r2SCAN+rVV10, from the optical spectrum run on Tm₅S₇ (space group C2/m, No. 12) finished: plasma energy of the free electrons = 2.30 eV
r2SCAN, from the optical spectrum run on AlMgY₃ (space group P4₂nm, No. 102), wavelength: 555, thickness: 200 finished: plasma energy of the free electrons = 1.20 eV
r2SCAN, from the optical spectrum run on Ti₂ZrMgN₄ (space group P4/mmm, No. 123) finished: plasma energy of the free electrons = 5.53 eV
r2SCAN, from the optical spectrum run on Y₂Ca₂TeSe₃ (space group R3̄m, No. 166) finished: plasma energy of the free electrons = 2.52 eV
r2SCAN, from the optical spectrum run on La₁₀Si₈O₃ (space group P6/mmm, No. 191) finished: plasma energy of the free electrons = 1.96 eV
r2SCAN, from the optical spectrum run on Bi₄Ti₃Ca (space group Fmmm, No. 69) finished: plasma energy of the free electrons = 2.44 eV
r2SCAN+rVV10, from the optical spectrum run on Li2IrSb (space group F-43m) finished: plasma energy of the free electrons = 6.52 eV
r2SCAN, from the optical spectrum run on ReMoW₄O₁₆F₂ (space group C2/m, No. 12) finished: plasma energy of the free electrons = 3.54 eV